PBEsol0 run on Pb2TiBaO6 (P4mm, No. 99) finished: volume of the conventional unit cell = 141.2 Å³, number of formula units Z = 1
DFT (PBEsol) run on In2AuNi2Cu (Cmmm, No. 65) finished: volume of the conventional unit cell = 200.6 Å³, number of atoms in the cell = 12, volume per atom = 16.71 Å³
PET-MAD-S 1.6 (machine-learned potential) run on SnZnN2 (R3m, No. 160) finished: volume of the conventional unit cell (hexagonal axes, Z = 3) = 162.7 Å³, volume per atom = 13.56 Å³
DFT (r2SCAN) run on ZnPt3Y2Ge4 (P-4m2, No. 115) finished: volume of the conventional unit cell = 183.3 Å³, number of atoms in the cell = 10
PET-OMAD-S (machine-learned potential) run on BiTiHf (Pnma, No. 62) finished: volume of the conventional unit cell (Z = 4) = 249.8 Å³
PET-OMat-S+D3(BJ) (machine-learned potential) run on Li3SbSe4 (I-42m, No. 121) finished: volume of the conventional unit cell = 385.2 Å³, number of formula units Z = 2, volume per atom = 24.07 Å³
r²SCAN+rVV10 run on IrO3F (P21/c, No. 14) finished: volume of the conventional unit cell (40 atoms) = 497.2 Å³, volume per atom = 12.43 Å³
DFT (r2SCAN) run on Al8Cd5Mg3Ac4 (P-4m2, No. 115) finished: volume of the conventional unit cell = 491.8 Å³, number of formula units Z = 1